Computed values

Task: estimate the BEEF-vdW result for θ-CuAl<sub>2</sub> [No. 140].
Answer: cell volume 179.8 Å³ and number of atoms in the cell 12

Q: What does HSE give for V<sub>2</sub>GaC [No. 166]?
A: The cell volume (hexagonal axes, 12 atoms) is 140.7 Å³.

Q: What does r²SCAN give for Bi2O3 [P31]?
A: The cell volume (Z = 3) is 260.7 Å³.

Task: estimate the r²SCAN result for Ga2AlP3 [P3m1].
Answer: cell volume (Z = 2) 244.3 Å³

Q: What does GGA-PBEsol give for Li2MgCdAs2 [P-4m2]?
A: The cell volume is 118.8 Å³, the number of formula units Z is 1 and the volume per atom is 19.81 Å³.

Task: estimate the GGA-PBEsol result for ScYAl<sub>2</sub>As<sub>4</sub> [No. 139].
Answer: cell volume 328.6 Å³ and number of formula units Z 2

Task: estimate the LAK result for cubic V<sub>3</sub>Si.
Answer: cell volume (8 atoms) 106.3 Å³ and volume per atom 13.29 Å³

Q: What does r²SCAN give for V<sub>4</sub>Cr<sub>3</sub>Ga [No. 123]?
A: The cell volume (8 atoms) is 103.7 Å³.

Task: estimate the r²SCAN result for CsHS [No. 160].
Answer: cell volume (hexagonal axes, Z = 3) 280.2 Å³ and volume per atom 31.13 Å³

Q: What does r2SCAN+U give for MnPO<sub>4</sub> [No. 15]?
A: The cell volume is 835.2 Å³ and the number of formula units Z is 12.

Q: What does r2SCAN+U give for ZrVO<sub>4</sub> [No. 13]?
A: The cell volume (12 atoms) is 124.9 Å³.

Q: What does GGA-PBE give for In2AlAs3 [P3m1]?
A: The cell volume (6 atoms) is 164.1 Å³ and the volume per atom is 27.36 Å³.

Task: estimate the PBE+D3 result for MgCdZn<sub>2</sub>Si<sub>2</sub>O<sub>8</sub> [No. 12].
Answer: cell volume 291.6 Å³ and number of formula units Z 2

Task: estimate the r²SCAN result for LaPdSn<sub>3</sub> [No. 65].
Answer: cell volume (Z = 4) 519.4 Å³ and volume per atom 25.97 Å³

Q: What does r²SCAN give for Zr6Ga3C2N [C2/m]?
A: The cell volume is 397.9 Å³ and the number of atoms in the cell is 24.

Q: What does PET-OMAD-S (machine-learned potential) give for AgAl<sub>3</sub> [No. 12]?
A: The cell volume is 259.0 Å³ and the number of formula units Z is 4.

Task: estimate the r²SCAN result for bcc Fe.
Answer: cell volume (2 atoms) 23.35 Å³

Task: estimate the r²SCAN result for Y<sub>3</sub>InAs<sub>2</sub>Te<sub>2</sub> [No. 166].
Answer: cell volume (hexagonal axes, 24 atoms) 697.9 Å³ and volume per atom 29.08 Å³

Task: estimate the r2SCAN+D3(BJ) result for ZrSn3SSe7 [P3m1].
Answer: cell volume 307.9 Å³ and number of formula units Z 1

Task: estimate the r²SCAN result for Cs<sub>8</sub>Zr<sub>4</sub>Ti<sub>6</sub>Ge<sub>6</sub>O<sub>35</sub>Te [No. 1].
Answer: cell volume 1066 Å³, number of atoms in the cell 60 and volume per atom 17.77 Å³

Task: estimate the r2SCAN+rVV10 result for Ca<sub>3</sub>AgAl<sub>3</sub>Ge<sub>2</sub> [No. 189].
Answer: cell volume 186.8 Å³ and number of formula units Z 1

Q: What does r²SCAN give for CaCoP [C2/m]?
A: The cell volume (12 atoms) is 219.7 Å³.

Q: What does GGA-PBEsol give for ordered Sn<sub>0.6</sub>Si<sub>0.4</sub> [No. 44] (remark: doubtful: it relaxed to a cell whose proportions differ from the given one's by over 8%)?
A: The cell volume (20 atoms) is 565.9 Å³ and the volume per atom is 28.29 Å³.

Q: What does r2SCAN+D3(BJ) give for CaMgSi<sub>3</sub> [No. 31]?
A: The cell volume (10 atoms) is 221.2 Å³.

Q: What does r²SCAN give for Y<sub>2</sub>ScGa [No. 123]?
A: The cell volume is 105.4 Å³, the number of formula units Z is 1 and the volume per atom is 26.35 Å³.

Task: estimate the r2SCANh result for PdHf11N16 [P2].
Answer: cell volume 308.6 Å³ and number of formula units Z 1

Q: What does AM05 give for HgInSbS [No. 8]?
A: The cell volume (Z = 2) is 246.5 Å³ and the volume per atom is 30.81 Å³.

Task: estimate the r2SCAN+U+rVV10 result for La<sub>3</sub>MoO<sub>6</sub> [No. 148].
Answer: cell volume (hexagonal axes) 979.2 Å³ and number of atoms in the cell 60

Task: estimate the r²SCAN result for Na3AmF8 [I4/mmm].
Answer: cell volume 310.3 Å³ and number of formula units Z 2

Task: estimate the PBEsol+D3(BJ) result for Ag<sub>3</sub>SO<sub>4</sub>F [No. 215].
Answer: cell volume 118.1 Å³ and number of atoms in the cell 9

Task: estimate the GGA-PBEsol result for ordered Hf<sub>0.5</sub>Zr<sub>0.5</sub>GeO<sub>4</sub> [No. 115].
Answer: cell volume (12 atoms) 148.2 Å³

Task: estimate the r²SCAN result for Li<sub>2</sub>IrO<sub>4</sub> [No. 13].
Answer: cell volume 145.2 Å³, number of formula units Z 2 and volume per atom 10.37 Å³